Calculated properties

PdSeS [P2_12_12_1] by PBEsol → unit-cell volume (Z = 4) 238.0 Å³
stannite BeCu2SnS4 by PBEsol → unit cell volume (Z = 2) 287.2 Å³, volume per atom 17.95 Å³